Simulation summary

Q: What does HSE06+BSE give for trigonal In2TiF6 (P-3m1, no. 164) (uniaxial [1-100] strain of +2.4%)?
A: The binding energy of the first direct exciton is 1.030 eV, the energy of the lowest optically active exciton is 3.009 eV and the n_BSE(589 nm) is 2.159.

Task: estimate the HSE06+BSE result for orthorhombic InTaO4 (Pnc2, no. 30).
Answer: binding energy of the first direct exciton 0.589 eV, energy of the lowest optically active exciton 4.686 eV and n_BSE(589 nm) 2.171